CrSiF$_{6}$ (P$\bar{1}$) | r²SCAN+U | volume 12 Å³/atom
Ca$_{2}$Au$_{6}$Ge (P$\bar{3}$m1) | DFT-r2SCAN | volume 20 Å³/atom